rev-vdW-DF2 gives Ba2O in P4/nmm, tetragonal a cell volume of 240.3 Å³, a number of formula units Z of 2 and a volume per atom of 40.05 Å³.

r2SCAN+rVV10 predicts that Sr3GeO in Pnma, orthorhombic has a unit cell volume of 508.4 Å³ and a number of formula units Z of 4.

HSE06+D3 predicts that Lu2In2SeS5 in Cm has a unit cell volume of 507.9 Å³ and a number of formula units Z of 2.

revPBE gives fcc platinum a unit cell volume (4 atoms) of 62.94 Å³.